compound; symmetry; system; theory; remark; result; expt.
VRhIr; Cmcm; -; r²SCAN; -; "plasma frequency 4.71 eV; rms Fermi velocity ⟨v_F²⟩^(1/2) 4.06 ×10⁵ m/s; product of electrical resistivity ρ and carrier mean free path λ 9.78 ×10⁻¹⁶ Ω m²; plasma frequency along the direction where it is lowest 4.22 eV; highest plasma frequency ωp in any direction 5.50 eV; figure of merit ρλ along the optimal transport axis 7.11 ×10⁻¹⁶ Ω m²"; -
NiCrO4·H2O; No. 15; -; r2SCAN+U; -; ΔEf -1.41 eV per atom; -
SrNiPdGe; P-6m2; -; r²SCAN; -; N(E) within ~0.2 eV of EF 0.540 states/eV per atom; -
Ca3ScSe4; No. 123; -; r²SCAN; -; "daylight transmittance of a 10 nm film 94 %; width of the energy range where the principal components of Re ε differ in sign 0.39 eV; absorptive part ε2 of the interband dielectric function averaged from 800 to 2500 nm 3.3"; -
Au(110)–monolayer HfSe2 interface; -; -; r2SCAN+rVV10 with HSE06 band edges; this method failed a lab check: a barrier's change between two contacts, against spectra; "n-type Schottky barrier height 0.228 eV; p-type Schottky barrier height 0.908 eV"; -
LaVxCo1−xO3 (x = 0.5); No. 62; random solid solution; r2SCAN+U; -; "average magnitude of the local Co spin moment (atomic spheres) 2.54 μB; average magnitude of the local V spin moment (atomic spheres) 0.73 μB"; -
KTbIn2Cl6; No. 146; -; r2SCAN+rVV10; -; "main component Vzz of the EFG tensor at K 1.79 ×10²¹ V/m²; asymmetry parameter of the electric field gradient at K 0.00; absolute value of the nuclear quadrupole coupling constant of potassium 2.61 MHz; maximum potassium nuclear quadrupole resonance (NQR) frequency 1.31 MHz"; -
Ba3Sc2O6(1 0 3) surface; No. 139; Ba-terminated, with 2 O beneath; r²SCAN; -; Ba surface-atom displacement along the outward normal, referenced to the slab center -0.19 Å; -
C22H16Cd2N6O8; No. 2; -; r2SCAN+rVV10; -; "2p orbital population per N atom (occupied states) 3.3; centroid of the occupied N 2p PDOS (E_VBM = 0) -4.81 eV; 1s orbital population per H atom (occupied states) 0.7; centroid of the occupied H 1s PDOS (E_VBM = 0) -6.25 eV"; -
NaSb; No. 14; -; r2SCAN + spin-orbit coupling; -; r2SCAN Eg w/ SOC 0.70 eV; band gap = 0.82 eV
LaWF6; No. 225; on the lattice of ScWF6; HSE06; -; calculated bandgap energy 0.00 eV; -
CrCo7; No. 123; -3% biaxial strain in the (001) plane; PBEsol; doubtful; "unit-cell parameter a 4.753 Å; unit-cell edge length c 3.558 Å; density ρ 9.597 g/cc; average nearest-neighbor distance ⟨dNN⟩ 2.376 Å; minimum first-shell coordination distance d_min of Co 2.376 Å; longest Co–X distance (X = first-shell neighbor) 2.447 Å"; -
Mg3HgO4; No. 215; -; WC; -; lowest ω_opt(Γ) (< 0 if imaginary) 91.86 cm⁻¹; -
La3B2N5; P21/c; neutral B vacancy, site 4e at 0.44 0.14 0.53, B-rich; r²SCAN; -; "formation energy before relaxation 7.28 eV; net moment change 1 μB"; -
SrIn2O4; No. 40; +1.5% biaxial strain in the (001) plane; r2SCAN-L; -; directionally averaged hole effective mass (harmonic mean) 1.310 m_e; -
WH; P63/mmc; -; r²SCAN; -; "shear modulus 172 GPa; Young's modulus 437 GPa; Poisson ratio (ν) 0.27; density ρ 17.5 g/cc; bulk modulus 316 GPa; elastic anisotropy index Aᵁ 0.18"; -